Calculated properties

hexagonal Sr (0001) on tetragonal HfO2 (101); r²SCAN+rVV10; shortest distance across: 2.49 Å; interface dipole: -0.04 eV